formula; symmetry; case; theory; result; experimental value
rock-salt LaSb; Fm-3m; -; r2SCAN; "Poisson's ratio (Hill average) 0.253; longitudinal speed of sound in a polycrystal 4.022 km/s; transverse speed of sound in a polycrystal 2.313 km/s; elastic Debye temperature 233.0 K"; Debye temperature 211 K
In4TeSeS2; -; neutral Te-on-S antisite (site 1 of 2) in a sheet, 32-atom cell; HSE06@PBE; "computed widest gap near the Fermi level 2.094 eV; computed gap between filled and empty levels 2.094 eV"; -